{"formula": "VMo14Cr", "sg": "P4/mmm, no. 123", "xc": "r²SCAN", "wavelength of the dip in R(λ) [nm]": 400, "minimum reflectance of the dip [%]": 56}